compound  symmetry  case  functional  remark  result
SrCaPtGa  Amm2  -  r²SCAN  -  volume-normalised absorption cross-section of a small spherical particle in water over 400–700 nm 28 μm²/μm³; volume-normalised absorption cross-section of a small spherical particle in water over 700–1350 nm 8.7 μm²/μm³
Se in place of Ge or Si at the interface of Si0.5Ge0.5 on Si(110)  -  1.19×10¹⁴ per cm²  r²SCAN  the alloy is an ordered stand-in  energy change on moving the impurity from the main interface site to a substitutional site in the silicon interior 0.03 eV; relative energy when substituting for Si in the 5th Si atomic layer (main interface site = 0) 0.04 eV; energy difference ΔE (substitutional site in the 3rd Si atomic plane minus main interfacial site) 0.04 eV; substitutional impurity energy in the second atomic plane of silicon, referenced to the principal interface site 0.03 eV; substitutional impurity energy in the first atomic plane of silicon, referenced to the principal interfacial site 0.09 eV; energy of the Ge-site substitutional defect in the first atomic layer on the Si₀.₅Ge₀.₅ side, relative to the primary interface site 0.00 eV
C₉H₁₁ClN₂O  P1̄, no. 2  at 1 gigapascals  HSE06+D3  doubtful  electron effective mass m* 4.63 m₀
SrCuTe0.5S0.5F  P4/nmm  random alloy  HSE  The cell didn't keep the structure that is given, since its atoms moved up to 1.4 Å from their sites, so its values are those of a distorted form  computed VBM–CBM gap 2.5 eV